{"formula": "CoMn3P3", "sg": "P21/m, no. 11", "xc": "r2SCAN+rVV10", "unit cell volume (Z = 8) [Å³]": 716.8}
{"formula": "La3C2", "sg": "R-3m, no. 166", "xc": "r2SCAN+D4", "conventional cell volume (hexagonal axes) [Å³]": 385.7, "number of atoms in the cell": 15}
{"formula": "WTi", "sg": "P4/nmm, no. 129", "xc": "PBEsol", "unit cell volume [Å³]": 63.64, "number of formula units Z": 2}
{"formula": "In2PAs", "sg": "P3m1, no. 156", "xc": "r²SCAN", "unit cell volume [Å³]": 108.1, "number of atoms in the cell": 4}